Calculated properties

With optB88-vdW, we obtain for AlAuSe4Ti (space group I-4) a unit cell volume (14 atoms) of 365.4 Å³.
Calculations on Ag7Au3 (space group C2/m) with DFT (r2SCAN) yield a cell volume V of 346.6 Å³ and a number of atoms in the cell of 20.